Computed values

With DFT (PBE), we obtain for NbSnTi2 (space group P4_2/mmc, No. 131) a volume of the unit cell (8 atoms) of 146.6 Å³.

With PET-MAD-S 1.6 (machine-learned potential), we obtain for As2CaSrZn (space group Cmc2_1, No. 36) a conventional cell volume of 499.5 Å³ and a number of formula units Z of 4.

Calculations on NbS5Ta (space group P1, No. 1) with DFT (PBEsol) yield a unit-cell volume of 471.3 Å³ and a number of atoms in the cell of 21.

With PET-OMAD-S (machine-learned potential), we obtain for CdGa4P4Se (space group R3m, No. 160) a unit-cell volume (hexagonal axes, Z = 3) of 643.5 Å³.

With DFT (r2SCAN), we obtain for BTa2 (space group I4/mcm, No. 140) a cell volume (Z = 4) of 163.0 Å³.

With MACE-MPA-0 (machine-learned potential), we obtain for Co3IrTi2 (space group Pmn2_1, No. 31) (remark: doubtful: it relaxed to a cell whose proportions differ from the given one's by over 8%) a unit-cell volume of 152.7 Å³ and a number of formula units Z of 2.

Calculations on LaNaO6Ti2 (space group Cmmm, No. 65) with DFT (r2SCAN) yield a cell volume V (20 atoms) of 232.7 Å³.

Calculations on CsF3O3Ti2 (space group I4_1, No. 80) with DFT (r2SCAN) yield a conventional cell volume of 544.3 Å³ and a number of atoms in the cell of 36.

Calculations on GaNbCGe (space group R3m) with DFT (PBE) yield a unit cell volume (hexagonal axes) of 208.8 Å³ and a number of formula units Z of 3.

With DFT (r2SCAN), we obtain for Be4C5Hf3 (space group R-3m, No. 166) a unit cell volume (hexagonal axes) of 699.8 Å³, a number of atoms in the cell of 72 and a volume per atom of 9.720 Å³.

Calculations on CuInMgTi (space group P4mm, No. 99) with PET-OMat-S (machine-learned potential) yield a volume of the conventional unit cell (4 atoms) of 71.49 Å³ and a volume per atom of 17.87 Å³.

Calculations on Li7O16W5 (space group P1, No. 1) with r2SCAN+U yield a unit cell volume of 292.9 Å³, a number of atoms in the cell of 28 and a volume per atom of 10.46 Å³.

Calculations on CuLaO3 (space group Pnma, No. 62) with DFT (r2SCAN) yield a volume of the conventional unit cell (Z = 4) of 238.4 Å³.

With DFT (PBE), we obtain for B1 MgS a unit cell volume (Z = 4) of 146.6 Å³ and a volume per atom of 18.32 Å³.

Calculations on TiPd5 (space group F-43m) with EAM (force field) yield a volume of the unit cell of 384.3 Å³ and a number of formula units Z of 4.

Calculations on Cu3NbS2Se2 (space group Cmm2, No. 35) with MACE-MPA-0+D3(BJ) (machine-learned potential) yield a unit cell volume (Z = 2) of 334.2 Å³ and a volume per atom of 20.89 Å³.

With PET-OMat-S (machine-learned potential), we obtain for Ga2Ni3Ta (space group P4/mmm, No. 123) a unit cell volume (Z = 1) of 77.78 Å³.

Calculations on Co4Mn5Ni (space group P4/mmm, No. 123) with MACE-MPA-0 (machine-learned potential) yield a unit cell volume of 120.4 Å³ and a number of formula units Z of 1.

Calculations on CaNbO6V (space group P1, No. 1) with DFT (PBEsol) (remark: doubtful: it relaxed to a cell whose proportions differ from the given one's by over 8%) yield a unit cell volume (Z = 1) of 115.5 Å³ and a volume per atom of 12.83 Å³.

With MACE-MPA-0 (machine-learned potential), we obtain for monoclinic O2Zr (space group P2_1/c, No. 14) a unit cell volume (12 atoms) of 147.7 Å³.

Calculations on Au5BiCu4 (space group P3m1, No. 156) with DFT (r2SCAN) yield a volume of the conventional unit cell of 173.1 Å³, a number of atoms in the cell of 10 and a volume per atom of 17.31 Å³.

Calculations on B3H8Na (space group Pmmn, No. 59) with r2SCAN+rVV10 yield a cell volume V of 202.6 Å³ and a number of formula units Z of 2.

With r2SCAN+SOC, we obtain for AlInPSb (space group P2_1/m, No. 11) a unit-cell volume of 184.5 Å³, a number of formula units Z of 2 and a volume per atom of 23.06 Å³.

With DFT (r2SCAN), we obtain for double perovskite Ba2InO6Ta a cell volume V (Z = 4) of 574.7 Å³.

Calculations on CrCuS4Tl2 (space group Fddd, No. 70) with DFT (r2SCAN) yield a cell volume V of 1550 Å³, a number of formula units Z of 8 and a volume per atom of 24.22 Å³.

With SevenNet-0 (machine-learned potential), we obtain for Lu2Pt2In (space group P4/mbm) a cell volume V (Z = 2) of 213.1 Å³.

With GFN1-xTB (tight binding), we obtain for Al4As4GaP (space group Imm2, No. 44) a unit cell volume of 438.5 Å³ and a number of formula units Z of 2.

Calculations on Mn4MoZn (space group F-43m, No. 216) with DFT (r2SCAN) yield a volume of the conventional unit cell of 309.4 Å³ and a number of atoms in the cell of 24.

Calculations on BiCa2H (space group P4/nmm, No. 129) with DFT (r2SCAN) yield a volume of the conventional unit cell of 190.0 Å³ and a number of atoms in the cell of 8.

With rigid-ion Morse (force field), we obtain for O4SiZr (space group C2, No. 5) a unit cell volume of 584.6 Å³, a number of atoms in the cell of 24 and a volume per atom of 24.36 Å³.

Calculations on hexagonal Br3La with DFT (PBEsol) yield a cell volume (Z = 2) of 245.8 Å³.

Calculations on ILaPt (space group P-3m1, No. 164) with PET-OMat-S+D3(BJ) (machine-learned potential) yield a cell volume V (6 atoms) of 190.9 Å³.